At the r2SCAN level, Sr2Cu2Sn [C2/c] shows a shortest Cu–Cu bond length of 2.52 Å, a NN Cu–Sn separation of 2.81 Å and a NN Sr–Cu separation of 3.19 Å.